{"formula": "AuCu I", "case": "-1.6% uniaxial strain along [001]", "xc": "N12", "density of states within about 0.2 eV of the Fermi level [states/eV per atom]": 0.289}
{"formula": "Li3Mn3VS8", "sg": "R-3m", "xc": "r2SCAN", "computed band gap [eV]": 0.0}
{"formula": "C8H10CdK2N2", "sg": "C2/c", "case": "hole carriers", "xc": "r2SCAN with spin–orbit coupling", "Seebeck coefficient at 300 K (doping 1e+18 per cm³) [μV/K]": 674, "Seebeck coefficient at 300 K (doping 1e+19 per cm³) [μV/K]": 476, "Seebeck coefficient at 300 K (doping 1e+20 per cm³) [μV/K]": 276, "Seebeck coefficient at 300 K (doping 1e+21 per cm³) [μV/K]": 67}
{"formula": "Mg3Ag4Ga", "sg": "R-3m", "xc": "r2SCAN", "states at the Fermi level [per eV per atom]": 0.24}
{"formula": "Mg17RhAl11", "sg": "Cm", "xc": "r2SCAN", "electrons per atom (filled shells, Rh 4d)": 8.8, "band centre from the Fermi level (filled shells, Rh 4d) [eV]": -2.60, "electrons per atom (filled shells, Al 3p)": 3.1, "band centre from the Fermi level (filled shells, Al 3p) [eV]": -3.17}
{"formula": "CsSmZnTe3", "sg": "Cmcm", "case": "at 300 K", "xc": "r2SCAN+rVV10", "lattice thermal conductivity within one 100 nm grain (a) [W/(m K)]": 1.3, "lattice thermal conductivity within one 100 nm grain (b) [W/(m K)]": 0.34, "lattice thermal conductivity within one 100 nm grain (c) [W/(m K)]": 0.84}
{"formula": "Cs3CuGe4", "sg": "Pmmn", "xc": "MACE-MPA-0 (machine-learned potential)", "bulk modulus [GPa]": 18}
{"formula": "Ag3IrBr7", "sg": "Cm", "xc": "HSE06", "sizes of the largest moments within atomic spheres (Br) [μB]": 0.18, "sizes of the largest moments within atomic spheres (Ag) [μB]": 0.14}
{"formula": "Mg3Ir3Si8", "sg": "F-43m", "case": "(100) surface, ending in half a plane of Mg over 4 Si and, on the other side, ending in half a plane of Mg over 2 Si", "xc": "r2SCAN", "mean surface energy [J/m²]": 1.48, "mean tensile surface stress averaged over directions [N/m]": 0.2}
{"formula": "Ra3Ru2O7", "sg": "I4/mmm", "case": "neutral oxygen vacancy, O-rich", "xc": "r2SCAN", "formation energy [eV]": 3.7}
{"formula": "Tl2PdFBr3", "sg": "Amm2", "case": "I substituting for Br (site 1 of 2), 1 in 12", "xc": "r2SCAN+rVV10", "lattice constant a [Å]": 4.052, "lattice constant b [Å]": 9.035, "lattice constant c [Å]": 10.93, "mean distance from the doped site to its nearest neighbour [Å]": 2.530, "change in volume per atom [%]": 1.699}
{"formula": "Mg8VO9", "sg": "I4/mmm", "xc": "r2SCAN", "density [g/cm³]": 3.83, "energy above competing phases [meV/atom]": 10, "cohesive energy [eV/atom]": 5.32}